[PET-OMat-S (machine-learned potential)] cobalt nickel silicide CoNiSi4 (R-3m, No. 166): cell volume V (hexagonal axes, Z = 3) = 233.2 Å³
[r²SCAN] CsSnI2Br perovskite (P4/mmm, No. 123): cell volume V = 228.3 Å³, number of formula units Z = 1, volume per atom = 45.66 Å³
[r²SCAN] Y2MgRu3 (R-3m): cell volume V (hexagonal axes) = 1008 Å³, number of formula units Z = 9
[r²SCAN] KTcF6 (P312): cell volume V (Z = 1) = 148.8 Å³, volume per atom = 18.60 Å³
[GGA-PBEsol] AlB2-type tantalum diboride: cell volume V = 27.09 Å³, number of atoms in the cell = 3
[r²SCAN] YbAu3Al7 (R-3c): cell volume V (hexagonal axes) = 1179 Å³, number of formula units Z = 6
[r2SCAN+rVV10] Ca3 Sb1 Te1 (P3m1, No. 156): cell volume V = 166.0 Å³, number of atoms in the cell = 5
[DFT-LDA] magnesium zinc silicide MgZnSi (F-43m, No. 216): cell volume V = 215.3 Å³, number of formula units Z = 4
[AM05] intermetallic AuPd (Pmmn, No. 59): cell volume V = 62.64 Å³, number of formula units Z = 2
[HSE06+D3(BJ)] intermetallic La2IrNi (R3m, No. 160): cell volume V (hexagonal axes, Z = 3) = 305.8 Å³
[rVV10] Au4H4SeS3 (Cm): cell volume V (Z = 2) = 462.6 Å³, volume per atom = 19.27 Å³
[GGA-PBEsol] intermetallic BaScAu2 (P4/mmm, No. 123): cell volume V = 94.18 Å³, number of formula units Z = 1
[PET-MAD-S 1.6 (machine-learned potential)] Cs2PdC2 (P-3m1): cell volume V (5 atoms) = 146.8 Å³
[r2SCAN+rVV10] thallium bismuth titanium telluride Tl3Bi2TiTe6 (C2/m, No. 12): cell volume V = 792.5 Å³, number of formula units Z = 2, volume per atom = 33.02 Å³
[r²SCAN] intermetallic Ta4CuAl3 (P3m1, No. 156): cell volume V = 133.1 Å³, number of formula units Z = 1
[r2SCAN+U] yttrium cobalt oxide Y2Co2O7 (Fd-3m, No. 227): cell volume V (Z = 8) = 950.4 Å³
[r²SCAN] BaRhAg2In4 (R-3m): cell volume V (hexagonal axes) = 584.8 Å³, number of formula units Z = 3
[r2SCAN+D3(BJ)] sodium scandium zinc nitride NaScZn4N4 (P2/m, No. 10): cell volume V (10 atoms) = 111.6 Å³
[r²SCAN] WNi9Zn2 (I4/mmm): cell volume V (Z = 2) = 270.2 Å³, volume per atom = 11.26 Å³
[GGA-PBEsol] CuCo2Ni (I-4m2): cell volume V (Z = 2) = 84.87 Å³
[r²SCAN] scandium gallium arsenide ScGa5As (Cmcm, No. 63): cell volume V (112 atoms) = 2266 Å³
[PET-MAD-S 1.6 (machine-learned potential)] Sr3MoS6 (P21/c): cell volume V (20 atoms) = 501.1 Å³, volume per atom = 25.06 Å³
[MACE-MPA-0 (machine-learned potential)] Fe2 Ge1 Nb2 Sc2 Si3 (Cm, No. 8): cell volume V = 308.9 Å³, number of formula units Z = 2, volume per atom = 15.45 Å³
[PET-OMat-S (machine-learned potential)] yttrium gallium selenide Y3GaSe2 (C2/m, No. 12): cell volume V (Z = 4) = 595.2 Å³
[r²SCAN] sodium lithium nitride NaLi3N4 (Pmmm, No. 47): cell volume V = 86.32 Å³, number of formula units Z = 1
[HISS] D024 ZrPd3 (P6_3/mmc, No. 194): cell volume V = 253.9 Å³, number of atoms in the cell = 16
[MS1] rubidium gold iodide Rb3Au2I (Immm, No. 71): cell volume V = 576.0 Å³, number of atoms in the cell = 12, volume per atom = 48.00 Å³
[DFT-LDA] tin molybdenum selenide SnMoSe4 (P-6m2, No. 187): cell volume V (6 atoms) = 129.5 Å³
[MACE-MPA-0 (machine-learned potential)] C1 Ge2 Sn3 (I-4m2, No. 119): cell volume V = 291.4 Å³, number of formula units Z = 2
[r²SCAN] Tm3RhGe2 (Pnma): cell volume V = 524.4 Å³, number of formula units Z = 4
[PBE+U] intermetallic SrGd2Ag8Ga3 (C2/m, No. 12): cell volume V = 595.3 Å³, number of atoms in the cell = 28, volume per atom = 21.26 Å³
[GGA-PBE] intermetallic IrAuIn4 (R-3m, No. 166): cell volume V (hexagonal axes) = 419.9 Å³, number of atoms in the cell = 18